DFT results

CuBaF6 in R-3m, rhombohedral / r²SCAN / atomic volume 13.7 Å³/atom
Zn2HgMgSe4 in P-4m2, tetragonal, -1.5% biaxial strain in the (001) plane / HSE06 / atomic volume 25.2 Å³/atom